1. tetragonal Ti2VAu (P4_2/mmc, no. 131): HSE06 unit cell volume 123.9 Å³, number of atoms in the cell 8
2. HfS3 (P21/m): PET-OMat-S+D3(BJ) (machine-learned potential) unit-cell volume 158.5 Å³, number of formula units Z 2
3. α-Zr (P63/mmc): r²SCAN unit cell volume (2 atoms) 47.00 Å³
4. orthorhombic K2NaInSb2 (Ibam, no. 72): r2SCAN+rVV10 unit-cell volume 809.8 Å³, number of atoms in the cell 24
5. tetragonal Ba2CaMg (P4/mmm, no. 123): r²SCAN cell volume 193.4 Å³, number of formula units Z 1
6. tetragonal HfPd2In (P4/mmm, no. 123): HSE06 conventional cell volume (4 atoms) 72.75 Å³
7. orthorhombic Zn3MnVN4 (Pmn2_1, no. 31): r²SCAN cell volume 429.1 Å³, number of atoms in the cell 36
8. orthorhombic CaB2C6 (Fmm2, no. 42): r²SCAN cell volume 411.5 Å³, number of formula units Z 4